Simulation summary

Compound & Space group & Method & Result \\
\hline
AuCs$_4$BrF$_2$ & #139 & r2SCAN+rVV10 & distance to the convex hull 111 meV atom⁻¹; atomization energy per atom 3.22 eV/atom; ρ 4.70 g/cm³; formation enthalpy with spin-orbit coupling -1.928 eV/atom \\
Fe$_2$SrKI$_8$ & #1 & r2SCAN+U+rVV10 & distance to the convex hull 89 meV atom⁻¹; ρ 4.26 g/cm³; formation enthalpy with spin-orbit coupling -0.890 eV/atom \\
K2InPuBr6 & P21/c & r2SCAN+U & distance to the convex hull 32 meV atom⁻¹; ρ 4.11 g/cm³ \\
PdFeBr$_7$ & #7 & r2SCAN+U+rVV10 & distance to the convex hull 102 meV atom⁻¹; ρ 4.34 g/cm³ \\